Calculated properties

crystal & symmetry & case & functional & remark & result \\
\hline
hafnium titanate & #2 & Hf-site vanadium & HSE & further charges may be stable & zero phonon line (hole capture at charge -1) 2.52 eV; relaxation energy (hole capture at charge -1) 1.00 eV; mean phonon energy (hole capture at charge -1) 78 meV; lower bound on the Huang Rhys factor (hole capture at charge -1) 12.9; classical barrier to nonradiative capture (hole capture at charge -1) 0.58 eV; emission peak if radiative (hole capture at charge -1) 1.53 eV \\
iron-cobalt-niobium-zirconium glass (65 at.% Fe, 17 at.% Co, 13 at.% Nb and 5 at.% Zr) & - & - & r²SCAN & a learned potential made the glass; some cells are partly ordered & harmonic heat capacity (500 K) 0.386 J/(g K); harmonic heat capacity (600 K) 0.389 J/(g K) \\
Li₂HgPb₅ & #63 & - & r²SCAN & - & states at Fermi level with spin-orbit coupling 0.41 per eV per atom \\
Sr₂NiPdP₂ & #187 & - & r²SCAN & - & unscreened plasma energy of free electrons 4.50 eV; least unscreened plasma energy over polarisations 0.51 eV; lowest plasmon 13.83 eV; plasmonic quality −ε1/ε2 at 633 nm 0.25; sunlight absorbed by an opaque piece 48 % \\
NaMgMoF₆ & #163 & - & r2SCAN+U & - & field gradient Vzz (F) 6.74 ×10²¹ V/m²; field gradient's asymmetry (F) 0.76 \\
NaTcO(PO4) & C2/c & - & HSE & - & calculated band gap 2.58 eV \\
Na3LiTh2Se6 & C2/m & - & r2SCAN+rVV10 & - & mean Bader charge (Na) 0.86 e; mean Bader charge (Li) 0.91 e; mean Bader charge (Th) 2.24 e; mean Bader charge (Se) -1.33 e \\
SrCuGaSi₂ & #119 & - & r²SCAN & - & reflectance (450 nm) 55 %; reflectance (550 nm) 54 %; reflectance (633 nm) 46 %; reflectance (650 nm) 46 % \\
Ta-Hf-Al-O glass (cation ratio Ta:Hf:Al = 42:39:19) & - & - & r2SCAN+rVV10 & a learned potential made the glass; this method failed its lab check; its conductivities tend to be low & Allen-Feldman thermal conductivity (100 K) 0.367 W/(m K); Allen-Feldman thermal conductivity (150 K) 0.502 W/(m K); Allen-Feldman thermal conductivity (200 K) 0.605 W/(m K); Allen-Feldman thermal conductivity (250 K) 0.683 W/(m K); Allen-Feldman thermal conductivity (400 K) 0.817 W/(m K); Allen-Feldman thermal conductivity (500 K) 0.862 W/(m K) \\
BAl₃P₂As₂ & #35 & - & DFT-LDA & - & volume 18.7 Å³ per atom \\
BaFe4Ti2O11 & C2/c & - & HSE & - & sizes of the largest moments within atomic spheres (Fe) 3.98 μB; sizes of the largest moments within atomic spheres (O) 0.18 μB \\
B₂NAs & #115 & - & GGA-PBEsol & - & lowest optical phonon at the zone centre (negative if imaginary) 305.2 cm⁻¹ \\